First-principles data

sodium barium strontium arsenide Na<sub>4</sub>Ba<sub>3</sub>SrAs<sub>4</sub> (space group P-43m, no. 215); r2SCAN; cell volume V: 408.1 Å³; number of formula units Z: 1; volume per atom: 34.01 Å³
1T-TaS2 (space group P-3m1); PBE+D3(BJ); unit cell volume (Z = 1): 55.54 Å³; volume per atom: 18.51 Å³
strontium bismuth silver selenide SrBiAgSe<sub>3</sub> (space group Cmcm, no. 63); HSE12+SOC; unit cell volume (Z = 4): 635.2 Å³
calcium lanthanum selenide CaLa<sub>2</sub>Se<sub>3</sub> (space group P-3m1, no. 164); PBEsol; volume of the conventional unit cell: 159.8 Å³; number of atoms in the cell: 6
VAsO<sub>4</sub> (space group P2<sub>1</sub>/c, no. 14); r2SCAN; unit cell volume: 278.2 Å³; number of formula units Z: 4
Nd-Mn compound NdMn<sub>12</sub> (space group I-4m2, no. 119); r2SCAN; unit-cell volume (Z = 2): 428.0 Å³
Ca-Sc-Co-Pb compound CaScCo<sub>2</sub>Pb<sub>2</sub> (space group P-3m1, no. 164); PET-OMat-S (machine-learned potential); unit cell volume (6 atoms): 128.9 Å³
Th<sub>2</sub>WTeO<sub>10</sub> (space group P-1, no. 2); r2SCAN; unit cell volume: 413.6 Å³; number of atoms in the cell: 28
MgCd3Se4 (space group P3m1); optB86b-vdW; unit cell volume: 227.3 Å³; number of formula units Z: 1
platinum cobaltate delafossite; r2SCAN; cell volume (hexagonal axes, 12 atoms): 122.8 Å³; volume per atom: 10.23 Å³
BaRaCaSO6 (space group F-43m); vdW-DF2; unit cell volume (Z = 4): 574.7 Å³; volume per atom: 14.37 Å³
Sr-Pr-Pt compound SrPr<sub>2</sub>Pt<sub>3</sub> (space group Cmcm, no. 63); r2SCAN+rVV10; unit cell volume: 1780 Å³; number of atoms in the cell: 72